Calculated properties

magnesium titanate perovskite [Pnma, orthorhombic]
functional: r²SCAN with spin–orbit coupling
valence spin splitting: 0.00 meV
valence spin splitting coefficient α: 0.00 eV Å
conduction spin splitting: 0.00 meV
conduction spin splitting coefficient α: 0.00 eV Å

CuLaBaSe3 [Pnma, orthorhombic]
functional: r²SCAN with spin–orbit coupling
valence spin splitting: 0.00 meV
valence spin splitting coefficient α: 0.00 eV Å
conduction spin splitting: 0.00 meV
conduction spin splitting coefficient α: 0.00 eV Å

RbMgSbS3 [P21/m]
functional: r²SCAN with spin–orbit coupling
valence spin splitting: 0.00 meV
valence spin splitting coefficient α: 0.00 eV Å
conduction spin splitting: 0.00 meV
conduction spin splitting coefficient α: 0.00 eV Å

α-sodium hexafluoroarsenate
functional: r²SCAN with spin–orbit coupling
valence spin splitting: 0.00 meV
valence spin splitting coefficient α: 0.00 eV Å
conduction spin splitting: 0.00 meV
conduction spin splitting coefficient α: 0.00 eV Å

NaK3Cs4Br8 [R-3m, rhombohedral]
functional: r²SCAN with spin–orbit coupling
valence spin splitting: 0.00 meV
valence spin splitting coefficient α: 0.00 eV Å
conduction spin splitting: 0.00 meV
conduction spin splitting coefficient α: 0.00 eV Å

monazite-type lead chromate
functional: r²SCAN with spin–orbit coupling
valence spin splitting: 0.00 meV
valence spin splitting coefficient α: 0.00 eV Å
conduction spin splitting: 0.00 meV
conduction spin splitting coefficient α: 0.00 eV Å

BaY2Te4 [Pnma]
functional: r²SCAN with spin–orbit coupling
valence spin splitting: 0.00 meV
valence spin splitting coefficient α: 0.00 eV Å
conduction spin splitting: 0.00 meV
conduction spin splitting coefficient α: 0.00 eV Å

PbTiO3 [P21/m]
functional: r²SCAN with spin–orbit coupling
valence spin splitting: 0.00 meV
valence spin splitting coefficient α: 0.00 eV Å
conduction spin splitting: 0.00 meV
conduction spin splitting coefficient α: 0.00 eV Å

KAtO3 [R3m, rhombohedral]
functional: r²SCAN with spin–orbit coupling
valence spin splitting: 820 meV
valence spin splitting coefficient α: 2.2 eV Å
conduction spin splitting: 2300 meV
conduction spin splitting coefficient α: 4.4 eV Å

BaVO6As [P21/c, monoclinic]
functional: r²SCAN with spin–orbit coupling
valence spin splitting: 0.00 meV
valence spin splitting coefficient α: 0.00 eV Å
conduction spin splitting: 0.00 meV
conduction spin splitting coefficient α: 0.00 eV Å

SrZnOS (strontium zinc oxysulfide) [P212121, orthorhombic]
functional: r²SCAN with spin–orbit coupling
valence spin splitting: 10 meV
valence spin splitting coefficient α: 0.13 eV Å
conduction spin splitting: 0.00 meV

In2SBr [C2/m, monoclinic]
functional: r²SCAN with spin–orbit coupling
valence spin splitting: 0.00 meV
valence spin splitting coefficient α: 0.00 eV Å
conduction spin splitting: 0.00 meV
conduction spin splitting coefficient α: 0.00 eV Å

Ac2NSBr [C2/m, monoclinic]
functional: r²SCAN with spin–orbit coupling
valence spin splitting: 0.00 meV
valence spin splitting coefficient α: 0.00 eV Å
conduction spin splitting: 0.00 meV
conduction spin splitting coefficient α: 0.00 eV Å

MgZr(PO4)2·4H2O [P-1, triclinic]
functional: r²SCAN with spin–orbit coupling
valence spin splitting: 0.00 meV
valence spin splitting coefficient α: 0.00 eV Å
conduction spin splitting: 0.00 meV
conduction spin splitting coefficient α: 0.00 eV Å

ZrIn2F6 [P-3m1, trigonal]
functional: r²SCAN with spin–orbit coupling
valence spin splitting: 0.00 meV
valence spin splitting coefficient α: 0.00 eV Å
conduction spin splitting: 0.00 meV
conduction spin splitting coefficient α: 0.00 eV Å

TiAlCa2Si2O9F [P-1, triclinic]
functional: r²SCAN with spin–orbit coupling
valence spin splitting: 0.00 meV
valence spin splitting coefficient α: 0.00 eV Å
conduction spin splitting: 0.00 meV
conduction spin splitting coefficient α: 0.00 eV Å

BiSrBaSbO6 [P-1, triclinic]
functional: r²SCAN with spin–orbit coupling
valence spin splitting: 0.00 meV
valence spin splitting coefficient α: 0.00 eV Å
conduction spin splitting: 0.00 meV
conduction spin splitting coefficient α: 0.00 eV Å

Tl2LiNaF8 [P2/m, monoclinic]
functional: r²SCAN with spin–orbit coupling
valence spin splitting: 0.00 meV
valence spin splitting coefficient α: 0.00 eV Å
conduction spin splitting: 0.00 meV
conduction spin splitting coefficient α: 0.00 eV Å

SnZnCaBa [F-43m, cubic]
functional: r²SCAN with spin–orbit coupling
valence spin splitting: 17 meV
conduction spin splitting: 0.00 meV

Pb3Te2At2 [C2/m]
functional: r²SCAN with spin–orbit coupling
valence spin splitting: 0.00 meV
valence spin splitting coefficient α: 0.00 eV Å
conduction spin splitting: 0.00 meV
conduction spin splitting coefficient α: 0.00 eV Å

In2BiTe4 [P4/nnc, tetragonal]
functional: r²SCAN with spin–orbit coupling
valence spin splitting: 0.00 meV
valence spin splitting coefficient α: 0.00 eV Å
conduction spin splitting: 0.00 meV
conduction spin splitting coefficient α: 0.00 eV Å

SnGaSbO6 [P-31c, trigonal]
functional: r²SCAN with spin–orbit coupling
valence spin splitting: 0.00 meV
valence spin splitting coefficient α: 0.00 eV Å
conduction spin splitting: 0.00 meV
conduction spin splitting coefficient α: 0.00 eV Å

Ga2Te2Se [Cc, monoclinic]
functional: r²SCAN with spin–orbit coupling
valence spin splitting: 23 meV
valence spin splitting coefficient α: 0.33 eV Å
conduction spin splitting: 0.00 meV
conduction spin splitting coefficient α: 0.31 eV Å

C6H2Cl4 [P21/c, monoclinic]
functional: r²SCAN with spin–orbit coupling
valence spin splitting: 0.00 meV
valence spin splitting coefficient α: 0.00 eV Å
conduction spin splitting: 0.00 meV
conduction spin splitting coefficient α: 0.00 eV Å

In3ScNa4S8 [R-3m, rhombohedral]
functional: r²SCAN with spin–orbit coupling
valence spin splitting: 0.00 meV
valence spin splitting coefficient α: 0.00 eV Å
conduction spin splitting: 0.00 meV
conduction spin splitting coefficient α: 0.00 eV Å

AuSn2SeS3 [R-3m]
functional: r²SCAN with spin–orbit coupling
valence spin splitting: 0.00 meV
valence spin splitting coefficient α: 0.00 eV Å
conduction spin splitting: 0.00 meV
conduction spin splitting coefficient α: 0.00 eV Å

SnBiAcO6 [P-31c, trigonal]
functional: r²SCAN with spin–orbit coupling
valence spin splitting: 0.00 meV
valence spin splitting coefficient α: 0.00 eV Å
conduction spin splitting: 0.00 meV
conduction spin splitting coefficient α: 0.00 eV Å

HfP2Se6 [Fdd2, orthorhombic]
functional: r²SCAN with spin–orbit coupling
valence spin splitting: 21 meV
conduction spin splitting: 6 meV
conduction spin splitting coefficient α: 0.06 eV Å

Cu2KCsI4 [I222, orthorhombic]
functional: r²SCAN with spin–orbit coupling
valence spin splitting: 98 meV
valence spin splitting coefficient α: 0.31 eV Å
conduction spin splitting: 0.00 meV
conduction spin splitting coefficient α: 0.10 eV Å

CsRb2KBr4 [P2/m]
functional: r²SCAN with spin–orbit coupling
valence spin splitting: 0.00 meV
valence spin splitting coefficient α: 0.00 eV Å
conduction spin splitting: 0.00 meV
conduction spin splitting coefficient α: 0.00 eV Å

Rb2LiVS4 [Fddd]
functional: r²SCAN with spin–orbit coupling
valence spin splitting: 0.00 meV
valence spin splitting coefficient α: 0.00 eV Å
conduction spin splitting: 0.00 meV
conduction spin splitting coefficient α: 0.00 eV Å

Mg3(BO3)(OH)3 [P63/m]
functional: r²SCAN with spin–orbit coupling
valence spin splitting: 0.00 meV
valence spin splitting coefficient α: 0.00 eV Å
conduction spin splitting: 0.00 meV
conduction spin splitting coefficient α: 0.00 eV Å